Computed values

## orthorhombic Y6CoS4 (Cmcm)
r²SCAN results
mean atoms-in-molecules (AIM) charge on Y: 1.54 e
mean atoms-in-molecules (AIM) charge on Co: -2.57 e
mean atoms-in-molecules (AIM) charge on S: -1.67 e

## orthorhombic La4Co3O10 (Fmm2)
r2SCAN+U results
shear modulus G: 87.5 GPa
modulus of elasticity in tension: 225 GPa
Poisson's ratio: 0.29
crystal density: 7.12 g/cc
hydrostatic bulk modulus: 174 GPa
elastic anisotropy index Aᵁ: 0.08

## monoclinic La2V2C3 (C2/m)
SevenNet-l3i5 (machine-learned potential) results
V/N: 16.2 Å³/atom

## monoclinic Sc2SnTe4 (C2/m)
r2SCAN+rVV10 results
average Sc vibrational frequency ωav: 177 cm⁻¹
average Sn vibrational frequency ωav: 74 cm⁻¹
average Te vibrational frequency ωav: 95 cm⁻¹

## monoclinic Sn5S2Br6 (C2/m)
r2SCAN+rVV10 shifted to the HSE06 gap results
calculated excess of the optical onset over the energy gap: 0.55 eV
direct absorption edge (α = 10 μm⁻¹): 2.94 eV
absorption coefficient at 589 nm from direct transitions: 0.037 per μm
maximum theoretical PV efficiency for a 0.5-micrometer-thick absorber (direct absorption only): 10.7 %

## cubic TbN (Fm-3m)
rev-vdW-DF2 results
modulus of elasticity in shear (isotropic): 127 GPa
E_iso: 304 GPa
Poisson coefficient ν in the isotropic approximation: 0.199
elastic modulus C11: 355 GPa
elastic modulus C12: 75.0 GPa
elastic modulus C13: 75.0 GPa

## tetragonal BaMgZnGe2 (I-4m2)
r²SCAN results
n(Ge 4p) per atom summed over filled states: 3.9
band center ε_4p − EF of occupied Ge states: -2.66 eV

## tetragonal Cs3CdBr5 (I4/mcm)
r2SCAN+rVV10 results
energy above hull (E_hull): 12 meV atom⁻¹
E_coh per atom: 2.97 eV/atom
crystal density: 4.31 g/cc

## ikunolite (Bi4S3)
r2SCAN+rVV10 results
mean imaginary part of the interband dielectric function from 800 to 2500 nm: 16

## monoclinic ZrTiS3 (C2/m)
r²SCAN results
ΔHf: -1.75 eV/atom

## cubic Ge(110) on a cubic TlBr(110) substrate
r2SCAN+rVV10 results
work of separation W_sep: 0.57 J m⁻²
minimum distance across the interface d_min: 2.59 Å

## tetragonal PdPt6Sn (P4/mmm)
r²SCAN results
shear modulus G: 49.9 GPa
modulus of elasticity in tension: 140 GPa
Poisson's ratio: 0.40
crystal density: 18.4 g/cc
hydrostatic bulk modulus: 236 GPa
elastic anisotropy index Aᵁ: 0.30